[LDA] δ′-NbN [P6₃/mmc]: unit cell volume = 41.38 Å³, number of formula units Z = 2
[HSE06] Al2Se3 [Cm]: cell volume V = 253.9 Å³, number of atoms in the cell = 10, volume per atom = 25.39 Å³